Calculated properties

r2SCAN+rVV10 gives Sn₂Ge₄Te₇ (R3̄m) an elastic stiffness C11 of 68.6 GPa, an elastic stiffness C12 of 30.1 GPa, an elastic stiffness C13 of 26.7 GPa, an elastic stiffness C33 of 36.1 GPa and an elastic stiffness C14 of 6.3 GPa. r²SCAN predicts that Ca2MgGe2O7 (P-421m) has an elastic stiffness C11 of 113 GPa, an elastic stiffness C12 of 96.8 GPa, an elastic stiffness C13 of 48.2 GPa, an elastic stiffness C33 of 157 GPa, an elastic stiffness C44 of 8.1 GPa and an elastic stiffness C66 of 53.2 GPa. r²SCAN gives Al₃NiLa (Pnma) an elastic stiffness C11 of 155 GPa, an elastic stiffness C12 of 33.6 GPa, an elastic stiffness C13 of 50.9 GPa, an elastic stiffness C22 of 161 GPa, an elastic stiffness C23 of 53.8 GPa and an elastic stiffness C33 of 158 GPa. r2SCAN+rVV10 predicts that ScY₄Sb₅ (I4/m) has an elastic stiffness C16 of 20.0 GPa. r²SCAN predicts that LaPt₂B₂C (lanthanum platinum borocarbide) (I4/mmm) has an elastic stiffness C11 of 277 GPa, an elastic stiffness C12 of 184 GPa, an elastic stiffness C13 of 141 GPa, an elastic stiffness C33 of 328 GPa, an elastic stiffness C44 of 74.4 GPa and an elastic stiffness C66 of 137 GPa. r²SCAN gives SrAg2GaSn (Imm2) an elastic stiffness C11 of 94.1 GPa, an elastic stiffness C12 of 24.1 GPa, an elastic stiffness C13 of 50.1 GPa, an elastic stiffness C22 of 90.8 GPa, an elastic stiffness C23 of 53.0 GPa and an elastic stiffness C33 of 94.0 GPa. r2SCAN+rVV10 gives C14H22O8P2S2 (P-1) an elastic stiffness C11 of 18.7 GPa, an elastic stiffness C12 of 14.5 GPa, an elastic stiffness C13 of 8.2 GPa, an elastic stiffness C22 of 23.2 GPa, an elastic stiffness C23 of 10.0 GPa and an elastic stiffness C33 of 21.5 GPa. r2SCAN+rVV10 predicts that K₂CdZr(C₂O₄)₄·8H₂O (I4̄) has an elastic stiffness C16 of -3.4 GPa. r²SCAN predicts that GaVSc₂C (P4/mmm) has an elastic stiffness C11 of 264 GPa, an elastic stiffness C12 of 18.3 GPa, an elastic stiffness C13 of 50.1 GPa, an elastic stiffness C33 of 313 GPa, an elastic stiffness C44 of 83.8 GPa and an elastic stiffness C66 of 61.8 GPa. r2SCAN and HSE06 predicts that BaRuTeO6 (P312) has an elastic stiffness C11 of 207 GPa, an elastic stiffness C12 of 112 GPa, an elastic stiffness C13 of 53.2 GPa, an elastic stiffness C33 of 108 GPa, an elastic stiffness C44 of 33.7 GPa and an elastic stiffness C15 of -15.3 GPa. r²SCAN predicts that BaSmCuS3 (Cmcm) has an elastic stiffness C44 of 6.5 GPa, an elastic stiffness C55 of 34.7 GPa and an elastic stiffness C66 of 42.8 GPa. r²SCAN predicts that AlPt₂Ti₂Sb (I4̄2d) has an elastic stiffness C11 of 221 GPa, an elastic stiffness C12 of 119 GPa, an elastic stiffness C13 of 115 GPa, an elastic stiffness C33 of 217 GPa, an elastic stiffness C44 of 77.9 GPa and an elastic stiffness C66 of 76.5 GPa. r²SCAN predicts that CaSc5S6 (C2/m) has an elastic stiffness C11 of 171 GPa, an elastic stiffness C12 of 51.5 GPa, an elastic stiffness C13 of 68.4 GPa, an elastic stiffness C22 of 172 GPa, an elastic stiffness C23 of 72.0 GPa and an elastic stiffness C33 of 152 GPa. r2SCAN+rVV10 predicts that FeTaTe2 (Cm) has an elastic stiffness C44 of 9.5 GPa, an elastic stiffness C55 of 8.8 GPa, an elastic stiffness C66 of 35.7 GPa, an elastic stiffness C15 of -2.2 GPa, an elastic stiffness C25 of 1.8 GPa and an elastic stiffness C35 of 0.0 GPa. r²SCAN gives Mg3Rh3Ge (R-3m) an elastic stiffness C11 of 233 GPa, an elastic stiffness C12 of 86.8 GPa, an elastic stiffness C13 of 76.9 GPa, an elastic stiffness C33 of 189 GPa, an elastic stiffness C44 of 67.1 GPa and an elastic stiffness C14 of -0.5 GPa. r2SCAN+rVV10 predicts that Sn2Se3 (Pnma) (remark: elastically unstable) has an elastic stiffness C11 of 19.4 GPa, an elastic stiffness C12 of 13.8 GPa, an elastic stiffness C13 of 18.0 GPa, an elastic stiffness C22 of 75.5 GPa, an elastic stiffness C23 of 23.2 GPa and an elastic stiffness C33 of 29.8 GPa. r2SCAN+rVV10 gives KBCl₄ (potassium tetrachloroborate) (P2₁/m) an elastic stiffness C44 of 2.0 GPa, an elastic stiffness C55 of 10.9 GPa, an elastic stiffness C66 of 1.8 GPa, an elastic stiffness C15 of 0.2 GPa, an elastic stiffness C25 of -1.4 GPa and an elastic stiffness C35 of 1.6 GPa. r2SCAN+rVV10 gives C₁₅H₁₄Cl₂CuN₆O₂ (P1̄) an elastic stiffness C24 of 2.7 GPa, an elastic stiffness C25 of -1.4 GPa, an elastic stiffness C26 of -4.1 GPa, an elastic stiffness C34 of 2.3 GPa, an elastic stiffness C35 of 3.4 GPa and an elastic stiffness C36 of -0.4 GPa. r2SCAN+rVV10 predicts that C₁₈H₂₀Au₂N₈ (P1̄) has an elastic stiffness C45 of -10.8 GPa, an elastic stiffness C46 of -2.2 GPa and an elastic stiffness C56 of 1.7 GPa. r²SCAN predicts that Zn₁₁MgCa (C2/m) has an elastic stiffness C11 of 106 GPa, an elastic stiffness C12 of 57.0 GPa, an elastic stiffness C13 of 36.3 GPa, an elastic stiffness C22 of 108 GPa, an elastic stiffness C23 of 64.8 GPa and an elastic stiffness C33 of 133 GPa. r²SCAN gives AlAgCa₂ (P2₁/m) an elastic stiffness C11 of 57.1 GPa, an elastic stiffness C12 of 31.2 GPa, an elastic stiffness C13 of 24.8 GPa, an elastic stiffness C22 of 51.8 GPa, an elastic stiffness C23 of 30.3 GPa and an elastic stiffness C33 of 48.1 GPa. r²SCAN predicts that lisiguangite (PtCuBiS₃) has an elastic stiffness C11 of 80.9 GPa, an elastic stiffness C12 of 51.8 GPa, an elastic stiffness C13 of 65.1 GPa, an elastic stiffness C22 of 109 GPa, an elastic stiffness C23 of 60.2 GPa and an elastic stiffness C33 of 115 GPa. r²SCAN gives AuCa₃ (Pnma) an elastic stiffness C44 of 4.4 GPa, an elastic stiffness C55 of 17.6 GPa and an elastic stiffness C66 of 14.8 GPa. r²SCAN predicts that Ni₅B₂ (C2/c) has an elastic stiffness C44 of 118 GPa, an elastic stiffness C55 of 135 GPa, an elastic stiffness C66 of 70.5 GPa, an elastic stiffness C15 of 3.0 GPa, an elastic stiffness C25 of -4.4 GPa and an elastic stiffness C35 of 8.1 GPa. r²SCAN gives Cu₃Si (tricopper silicide) (I4/mmm) an elastic stiffness C11 of 219 GPa, an elastic stiffness C12 of 137 GPa, an elastic stiffness C13 of 134 GPa, an elastic stiffness C33 of 230 GPa, an elastic stiffness C44 of 87.2 GPa and an elastic stiffness C66 of 89.9 GPa. r²SCAN gives Ru₃Co (Pmmn) an elastic stiffness C11 of 567 GPa, an elastic stiffness C12 of 165 GPa, an elastic stiffness C13 of 163 GPa, an elastic stiffness C22 of 509 GPa, an elastic stiffness C23 of 195 GPa and an elastic stiffness C33 of 502 GPa. r²SCAN gives RhCuCa₃O₆ (C2/c) an elastic stiffness C46 of 1.4 GPa. r²SCAN predicts that La8Sc2In (C2/m) has an elastic stiffness C11 of 56.5 GPa, an elastic stiffness C12 of 21.9 GPa, an elastic stiffness C13 of 11.6 GPa, an elastic stiffness C22 of 47.1 GPa, an elastic stiffness C23 of 20.2 GPa and an elastic stiffness C33 of 58.2 GPa. r²SCAN predicts that SnGe₂O₆ (C2/c) has an elastic stiffness C11 of 138 GPa, an elastic stiffness C12 of 57.2 GPa, an elastic stiffness C13 of 19.5 GPa, an elastic stiffness C22 of 146 GPa, an elastic stiffness C23 of 55.0 GPa and an elastic stiffness C33 of 158 GPa. r2SCAN+rVV10 predicts that SnAcRbS₄ (P2₁/m) (remark: elastically unstable) has an elastic stiffness C46 of -2.6 GPa. r²SCAN predicts that CuLaCa (Cmcm) has an elastic stiffness C44 of 27.6 GPa, an elastic stiffness C55 of 13.2 GPa and an elastic stiffness C66 of 5.6 GPa. r²SCAN predicts that Ho₅S₇ (C2/m) has an elastic stiffness C46 of -1.0 GPa.